Formula & Symmetry & Theory & Remark & Result \\
\hline
InCoMn$_2$N & P4/mmm, tetragonal & r²SCAN & - & ρλ along the worst axis 35.9 ×10⁻¹⁶ Ω m² \\
BaGe(AsO4)2 & C2/m & r²SCAN & - & electron effective mass along b 0.38 m_e; m$_e$* (2° from [100]) 0.53 m_e; m$_e$* (2° from c*) 0.58 m_e \\
MgCa$_3$Se$_4$ & P4/mmm, tetragonal & r2SCAN+rVV10 & - & bulk modulus divided by modulus of rigidity 1.46; longitudinal elastic wave velocity (v$_l$) 5.25 km/s; S-wave velocity V$_S$ 3.14 km/s; average sound velocity 3.47 km/s; characteristic Debye temperature Θ 356 K; κ$_{min}$ 0.76 W m-1 K-1 \\
ZnBa$_2$Ge & Fm$\bar{3}$m, cubic & HSE & without LO-TO splitting & ω$_{max}$(Γ) 104 cm^-1 \\